DFT results

Compound & Symmetry & Method & Result \\
\hline
orthorhombic Ag8In3Sn & Imm2, orthorhombic & r2SCAN & cell volume (Z = 2) 459.6 Å³ \\
D019 Fe3Ga & P6_3/mmc, hexagonal & r2SCAN & cell volume 97.60 Å³; number of atoms in the cell 8 \\